Calculated properties

| compound | symmetry | functional | density [g/cm³] | energy above competing phases [meV/atom] | cohesive energy [eV/atom] |
|---|---|---|---|---|---|
| monoclinic lanthanum chloride molybdate | P2$_{1}$/c | r2SCAN meta-GGA | 4.92 | -33 | 5.95 |